Simulation summary

Crystal & Space group & System & Functional & Result \\
\hline
CaPt3O6 & Cmmm & at 600 K & r2SCAN & κ_lat 19 W m⁻¹ K⁻¹; κL (isotopically pure) 19 W m⁻¹ K⁻¹; lattice contribution to the thermal conductivity with 100 nm grains 11 W m⁻¹ K⁻¹; lattice thermal diffusivity 5.8 mm²/s; heat capacity at constant volume (Cv) 3.20 MJ/(m³ K); anharmonic phonon line width in % of frequency (heat-capacity-weighted average) 1.3 \\
yttrium scandium oxide YScO3 & #62 & evaluated at temperature T = 600 K & r2SCAN & κ_lat 2.1 W m⁻¹ K⁻¹; κL (isotopically pure) 2.1 W m⁻¹ K⁻¹; lattice contribution to the thermal conductivity with 100 nm grains 1.9 W m⁻¹ K⁻¹; lattice thermal diffusivity 0.65 mm²/s; heat capacity at constant volume (Cv) 3.17 MJ/(m³ K); anharmonic phonon line width in % of frequency (heat-capacity-weighted average) 7.6 \\
GeSiAsP & P3m1 & at 300 K & r2SCAN+rVV10 & κ_lat 43 W m⁻¹ K⁻¹; κL (isotopically pure) 46 W m⁻¹ K⁻¹; lattice contribution to the thermal conductivity with 100 nm grains 16 W m⁻¹ K⁻¹; lattice thermal diffusivity 27 mm²/s; heat capacity at constant volume (Cv) 1.61 MJ/(m³ K); anharmonic phonon line width in % of frequency (heat-capacity-weighted average) 0.38 \\
potassium samarium iridium oxide K2Sm2IrO7 & #167 & evaluated at temperature T = 600 K & r2SCAN & κ_lat 1.5 W m⁻¹ K⁻¹; κL (isotopically pure) 1.5 W m⁻¹ K⁻¹; lattice contribution to the thermal conductivity with 100 nm grains 1.3 W m⁻¹ K⁻¹; lattice thermal diffusivity 0.57 mm²/s; heat capacity at constant volume (Cv) 2.71 MJ/(m³ K); anharmonic phonon line width in % of frequency (heat-capacity-weighted average) 7.7 \\
BiGa2Se4 & P4/nnc & at 300 K & r2SCAN+rVV10 & lattice thermal conductivity along the a axis 2.2 W m⁻¹ K⁻¹; lattice thermal conductivity κl in the b direction 2.2 W m⁻¹ K⁻¹; phonon thermal conductivity parallel to c 4.7 W m⁻¹ K⁻¹ \\
cesium neodymium mercury selenide CsNdHgSe3 & #63 & evaluated at temperature T = 300 K & r2SCAN+rVV10 & lattice thermal conductivity along the a axis 1.3 W m⁻¹ K⁻¹; lattice thermal conductivity κl in the b direction 0.43 W m⁻¹ K⁻¹; phonon thermal conductivity parallel to c 0.97 W m⁻¹ K⁻¹ \\
chromium hafnium tantalum oxide CrHfTaO6 & #102 & evaluated at temperature T = 600 K & r2SCAN+U & κ_lat 5.3 W m⁻¹ K⁻¹; κL (isotopically pure) 5.4 W m⁻¹ K⁻¹; lattice contribution to the thermal conductivity with 100 nm grains 3.8 W m⁻¹ K⁻¹; lattice thermal diffusivity 1.6 mm²/s; heat capacity at constant volume (Cv) 3.33 MJ/(m³ K); anharmonic phonon line width in % of frequency (heat-capacity-weighted average) 3.8 \\
sodium neodymium ruthenium oxide NaNd2RuO6 & #14 & evaluated at temperature T = 600 K & r2SCAN & lattice thermal conductivity along the a axis 1.7 W m⁻¹ K⁻¹; lattice thermal conductivity κl in the b direction 1.9 W m⁻¹ K⁻¹; phonon thermal conductivity parallel to c 1.6 W m⁻¹ K⁻¹ \\
CuSmCaO3Cl & #129 & evaluated at temperature T = 300 K & r2SCAN & lattice thermal conductivity along the a axis 4.4 W m⁻¹ K⁻¹; lattice thermal conductivity κl in the b direction 4.4 W m⁻¹ K⁻¹; phonon thermal conductivity parallel to c 0.79 W m⁻¹ K⁻¹ \\
gold gallium chromium sulfide AuGaCr4S8 & #216 & evaluated at temperature T = 300 K & r2SCAN & κ_lat 4.5 W m⁻¹ K⁻¹; κL (isotopically pure) 4.5 W m⁻¹ K⁻¹; lattice contribution to the thermal conductivity with 100 nm grains 2.7 W m⁻¹ K⁻¹; lattice thermal diffusivity 2.2 mm²/s; heat capacity at constant volume (Cv) 2.00 MJ/(m³ K); anharmonic phonon line width in % of frequency (heat-capacity-weighted average) 1.1 \\
PSe & #12 & evaluated at temperature T = 300 K & r2SCAN+rVV10 & κ_lat 5.1 W m⁻¹ K⁻¹; κL (isotopically pure) 5.3 W m⁻¹ K⁻¹; lattice contribution to the thermal conductivity with 100 nm grains 4.0 W m⁻¹ K⁻¹; lattice thermal diffusivity 3.4 mm²/s; heat capacity at constant volume (Cv) 1.48 MJ/(m³ K); anharmonic phonon line width in % of frequency (heat-capacity-weighted average) 1.6 \\
Ca3Al2N4 & Pnna & at 300 K & r2SCAN & lattice thermal conductivity along the a axis 4.1 W m⁻¹ K⁻¹; lattice thermal conductivity κl in the b direction 5.2 W m⁻¹ K⁻¹; phonon thermal conductivity parallel to c 3.5 W m⁻¹ K⁻¹ \\